DFT results

Within r²SCAN, CuAl3 (R-3m) is found to have a cell volume V (hexagonal axes) of 351.9 Å³ and a number of formula units Z of 6.